Compound	Space group	Method	Volume of the conventional unit cell (Z = 1) [Å³]
YTaO4	P-4m2	AM05	67.64